Calculated properties

We ran r²SCAN on NiMoN$_2$ (R3m) and found that its unit cell volume (hexagonal axes) is 113.2 Å³ and its number of formula units Z is 3.
We ran PET-OMAD-S (machine-learned potential) on CuAl$_5$ (C2/m) and found that its unit-cell volume is 182.4 Å³, its number of formula units Z is 2 and its volume per atom is 15.20 Å³.
When molybdenum ditelluride (MoTe$_2$) (Pnnm) is calculated with HSE06, the cell volume V (6 atoms) is 138.4 Å³ and the volume per atom is 23.07 Å³.
When OsC2 (Pmmn) is calculated with PBEsol, the unit cell volume (Z = 2) is 64.52 Å³.
We ran PBEsol on HfV$_2$C$_2$ (Immm) and found that its cell volume (10 atoms) is 118.1 Å³.
We ran optB86b-vdW on SrPdRuGe2 (F222) and found that its unit-cell volume (20 atoms) is 387.7 Å³.
We ran rigid-ion Morse (force field) on SnGeO$_4$ (I4$_1$md) and found that its cell volume V (24 atoms) is 256.5 Å³ and its volume per atom is 10.69 Å³.
We ran r²SCAN on InGa$_4$P$_2$Sb$_3$ (Imm2) and found that its cell volume V is 525.1 Å³ and its number of atoms in the cell is 20.
When NaHgSbS$_4$ (I-4) is calculated with r²SCAN, the unit cell volume is 412.8 Å³ and the number of formula units Z is 2.
When LiCaAl$_2$Si$_2$ (P6$_3$/mmc) is calculated with PBEsol, the volume of the unit cell (12 atoms) is 237.7 Å³.
We ran r²SCAN on CaBe2Ge2-type HoIr$_2$Si$_2$ and found that its cell volume (10 atoms) is 164.3 Å³.
When MgHfAs2 (I-42d) is calculated with rVV10, the cell volume V is 453.8 Å³ and the number of formula units Z is 4.
We ran HSE06 on TaHfRu6 (P4/mmm) and found that its cell volume V is 116.9 Å³, its number of formula units Z is 1 and its volume per atom is 14.62 Å³.
When MnCo2Pt8 (C2/m) is calculated with MACE-MPA-0 (machine-learned potential), the unit cell volume is 325.1 Å³ and the number of formula units Z is 2.
When Mg2CdAu3Zn2 (Immm) is calculated with r²SCAN, the unit cell volume (Z = 2) is 276.4 Å³ and the volume per atom is 17.28 Å³.
When SnTiF$_6$ (Fm-3m) is calculated with LDA, the volume of the conventional unit cell is 596.1 Å³, the number of formula units Z is 4 and the volume per atom is 18.63 Å³.